Simulation summary

When maleevite (BaSi2B2O8) is calculated with r2SCAN, the energy above hull is 0.0 meV/atom, the cohesive energy is 6.57 eV/atom and the density is 3.75 g/cm³.